DFT results

## L12 TiCo3 (space group Pm-3m), -3.6% biaxial strain in the (111) plane
LDA results
net spin moment: 0.00 μB/atom

## MgHf₅N₆ (space group C2/m, #12)
r2SCAN results
net spin moment: 0.00 μB/atom